Within HSE06, Al4PAsSb2 (Cm) is found to have a cell volume of 403.3 Å³ and a number of atoms in the cell of 16.
Within r²SCAN, SrAgSb (P63/mmc) is found to have a unit-cell volume of 171.8 Å³ and a number of atoms in the cell of 6.
Within AM05, MgNbPt2 (P4/mmm) is found to have a unit cell volume (4 atoms) of 62.44 Å³.
Within Stillinger-Weber (force field), Cd6S5Te (P3m1) is found to have a unit cell volume of 314.3 Å³ and a number of atoms in the cell of 12.
Within r²SCAN, OsO2 (Pmn21) is found to have a volume of the conventional unit cell of 188.5 Å³, a number of atoms in the cell of 18 and a volume per atom of 10.47 Å³.
CsRb3Ca4As2Sb2 (I4mm) was studied in r2SCAN+SOC, where its unit cell volume equals 927.8 Å³, its number of formula units Z equals 2 and its volume per atom equals 38.66 Å³.
Hg4SSe3 (P3m1) was studied in Stillinger-Weber (force field), where its cell volume V equals 218.7 Å³ and its number of formula units Z equals 1.
Within PBEsol, Ir2Co4AlGa5 (I4/mmm) is found to have a volume of the unit cell of 293.2 Å³ and a number of formula units Z of 2.
W4Mo (C2/m) was studied in PBEsol, where its unit cell volume equals 156.5 Å³, its number of formula units Z equals 2 and its volume per atom equals 15.65 Å³.
Within GFN1-xTB (tight binding), Al6P2As3Sb (Cm) is found to have a conventional cell volume of 527.3 Å³ and a number of atoms in the cell of 24.
Within PET-OMat-S (machine-learned potential), SrMgHg2In2 (P-3m1) is found to have a conventional cell volume (Z = 1) of 164.9 Å³ and a volume per atom of 27.48 Å³.
SO2 (Pmc21) was studied in r2SCAN+D3(BJ) (remark: doubtful: two programs disagree under rVV10), where its unit-cell volume equals 322.8 Å³ and its number of formula units Z equals 8.